According to DFT-r2SCAN, Tb2ErTm3 (C2/c) has a density of 8.84 g/cm³.

At the DFT-r2SCAN level, orthorhombic ScRh<sub>4</sub>Si<sub>2</sub> (Pnma, No. 62) shows a density of 8.66 g/cm³, an energy above competing phases of -54 meV/atom, a cohesive energy of 6.03 eV/atom and a states at Fermi level of 0.39 per eV per atom.

At the r2SCAN+U level, LiNiO2 (I41/amd) shows a density of 4.86 g/cm³. When LiNiO2 (rhombohedral CsCl2I type, R-3m) is measured, the density is 4.81 g/cm³.

At the DFT-r2SCAN level, tetragonal Ba<sub>2</sub>Au<sub>3</sub>ZnSn<sub>4</sub> (P-4m2, No. 115) shows a density of 8.94 g/cm³.